DFT results

compound; space group; theory; remark; result
Y2AgGaO5; P31m, #157; r²SCAN; -; "volume of the conventional unit cell 381.5 Å³; number of atoms in the cell 27"
Hg2AsBr; Pmma, #51; r2SCAN+rVV10; -; "volume of the conventional unit cell 238.9 Å³; number of atoms in the cell 8; volume per atom 29.86 Å³"
HfNi2ZnAl4; I4/mmm, #139; r²SCAN; -; "volume of the conventional unit cell (Z = 2) 227.0 Å³; volume per atom 14.19 Å³"
r-BN; R3m; rVV10; -; "volume of the conventional unit cell (hexagonal axes) 54.10 Å³; number of atoms in the cell 6; volume per atom 9.016 Å³"
ordered Mg0.2Zn0.8Se; I-4, #82; PET-OMat-S (machine-learned potential); -; volume of the conventional unit cell (20 atoms) 485.5 Å³
CsLaO2; P6_3/mmc, #194; HSE; -; volume of the conventional unit cell (Z = 2) 168.6 Å³
Pd5Ag2Te; I4mm; optB86b-vdW; -; "volume of the conventional unit cell 263.5 Å³; number of formula units Z 2; volume per atom 16.47 Å³"
CoZnCrO4; Imma, #74; PBE+U; -; volume of the conventional unit cell (28 atoms) 287.6 Å³
Ir3Ge7-type Mo3Sb7; -; HSEsol; -; "volume of the conventional unit cell 850.8 Å³; number of formula units Z 4"
spinel MnFe2O4; -; rVV10; -; "volume of the conventional unit cell 607.0 Å³; number of atoms in the cell 56"
TaPt3; I4/mmm, #139; HSE; -; volume of the conventional unit cell (16 atoms) 248.4 Å³
rock salt TaC; -; r²SCAN; -; "volume of the conventional unit cell 89.01 Å³; number of atoms in the cell 8; volume per atom 11.13 Å³"
NaCrSe2; R-3m, #166; GGA-PBEsol; -; "volume of the conventional unit cell (hexagonal axes) 242.5 Å³; number of formula units Z 3"
Cu2Ta3NbSb6; Fmm2, #42; r²SCAN; -; volume of the conventional unit cell (48 atoms) 947.8 Å³
TaPd; Pmma; r²SCAN; -; "volume of the conventional unit cell 64.59 Å³; number of formula units Z 2"
GaAlNSb; Pmc21; MACE-MPA-0 (machine-learned potential); doubtful: it relaxed to a cell whose proportions differ from the given one's by over 8%; "volume of the conventional unit cell 149.1 Å³; number of formula units Z 2; volume per atom 18.64 Å³"
CuCr2O7; P-1, #2; r2SCAN+U; -; "volume of the conventional unit cell (10 atoms) 154.4 Å³; volume per atom 15.44 Å³"
LuScNi2Ga4; Amm2, #38; GGA-PBEsol; -; "volume of the conventional unit cell 248.0 Å³; number of atoms in the cell 16"
IrGa2; P-62m, #189; r²SCAN; -; "volume of the conventional unit cell 133.5 Å³; number of atoms in the cell 9"
Mg2Cd2ZnS5; Imm2, #44; GGA-PBEsol; -; "volume of the conventional unit cell 453.2 Å³; number of formula units Z 2"
Cs2KAgO2; Pnnm, #58; r2SCAN+rVV10; -; "volume of the conventional unit cell 302.0 Å³; number of formula units Z 2"
LiHo2O3; Immm, #71; r²SCAN; -; "volume of the conventional unit cell (Z = 2) 138.5 Å³; volume per atom 11.54 Å³"
Cs4GeS4; P4_2/nmc, #137; r2SCAN+rVV10; -; "volume of the conventional unit cell 644.0 Å³; number of formula units Z 2; volume per atom 35.78 Å³"
ZnGaON; P3m1, #156; r²SCAN; -; "volume of the conventional unit cell 46.24 Å³; number of atoms in the cell 4; volume per atom 11.56 Å³"